Simulation summary

Calculations on PtTeSe (space group P21/m, no. 11) with r²SCAN+rVV10 yield a dNN(Pt–Se) of 2.54 Å and a dNN(Pt–Te) of 2.65 Å. With r²SCAN, we obtain for SnIrTe (space group P21/c, no. 14) a dNN(Sn–Ir) of 2.61 Å and a dNN(Ir–Te) of 2.69 Å.